Calculated properties

With r2SCAN, we obtain for BeCN₂ [Cm] (remark: signs depend on the cell's orientation) a second-order NLO tensor element d32 of 16.5 pm/V, a second-order NLO tensor element d33 of -9.52 pm/V, a second-order NLO tensor element d12 of -5.59 pm/V, a second-order NLO tensor element d11 of 3.10 pm/V, a second-order NLO tensor element d13 of 1.07 pm/V and a second-order NLO tensor element d31 of 0.10 pm/V.
With r2SCAN, we obtain for Be2TeSe [P-4m2] (remark: signs depend on the cell's orientation) a second-order NLO tensor element d31 of 4.78 pm/V.